Simulation summary

We ran GGA-PBEsol on WAg8 (I4/mmm) and found that its unit cell volume is 299.8 Å³ and its number of atoms in the cell is 18. When CuAuTe (Cmcm, No. 63) is calculated with GGA-PBEsol, the cell volume (12 atoms) is 258.3 Å³. When Y5SbTe4 (I4/mmm) is calculated with r²SCAN, the cell volume (20 atoms) is 589.4 Å³. We ran LDA on Na2ZnSiSe4 (I-4) and found that its volume of the conventional unit cell is 388.0 Å³ and its number of formula units Z is 2. When Ba₃Hf₂PbO₉ (P-3m1, No. 164) is calculated with HSE, the unit cell volume (Z = 1) is 222.6 Å³. We ran PET-MAD-S 1.6+D3(BJ) (machine-learned potential) on In₂TeSe (R3m, No. 160) and found that its cell volume (hexagonal axes) is 386.4 Å³ and its number of formula units Z is 3. When SrRuNiSi₂ (I-4m2, No. 119) is calculated with MACE-MPA-0 (machine-learned potential), the cell volume is 176.8 Å³ and the number of formula units Z is 2. When C₇H₄BrNO (P2₁, No. 4) is calculated with r2SCAN+D3(BJ)-ATM, the cell volume is 324.7 Å³ and the number of formula units Z is 2.